Calculated properties

At the PBEsol level, D019 Ni3Sn (-2% uniaxial strain parallel to [0001]) shows a strain energy per atom of 4.267 meV atom⁻¹ and a σ (uniaxial, tension positive) of -5.433 GPa.
According to PBEsol+U, V4O7 in P-1 has an ε∞ of 12.3, an ionic dielectric constant ε_ion of 16.2, a refractive index of 3.51, a birefringence of 0.833, a reflectivity below the band gap of 0.310 and an electronic polarisability of 21.0 Å³ per formula unit.
According to AM05, cubic nickel palladium silicide NiPd3Si8 in Pm-3m has a formation energy of -0.34 eV/atom.
According to HSE06, a vacant zinc site (Va_Zn) in tetragonal LaOPZn in P4/nmm (remark: further charges may be stable) has a (0/2+) charge transition level above the VBM of 0.10 eV, a (0/2+) charge transition level below the CBM of 1.33 eV, a (2−/0) charge transition level above the VBM of 0.30 eV and a (2−/0) charge transition level below the CBM of 1.13 eV.
According to r2SCAN, orthorhombic Au-Al-Sn compound AuAlSn in Pmmn ((2,2) superlattice) has a formation energy of -0.23 eV/atom.
At the r²SCAN + SOC level, tetragonal ruthenium bismuth iodide RuBi4I2 in I4/m (remark: The undoped crystal's own electrons and holes change the coefficient by 10 μV/K or more up to 10¹⁹ per cm³ at 600 K and up to 10²⁰ at 900 K, and the second set's often at heavier doping and lower temperature too. Those values, of which some even have their sign reversed, hang on the gap, and on giving electrons and holes the same relaxation time. r2SCAN usually makes a gap too narrow. HSE06 gives these bands a gap of 0.83 eV) shows a σ/τ at zero doping and T = 600 K of 0.035 ×10¹⁸ per Ω m s and a σ/τ at zero doping and T = 900 K of 0.39 ×10¹⁸ per Ω m s.
According to r²SCAN+U, rhombohedral nickel hafnium fluoride NiHfF6 in R-3 has a bulk elastic modulus of 15 GPa.
According to HSE06 + SOC, tetragonal zirconium iron platinum antimonide Zr2FePtSb2 in I-42d has an intrinsic Seebeck coefficient along the a axis at 900 K of 177 uV/K and a Sc (undoped, 900 K) of -693 uV/K.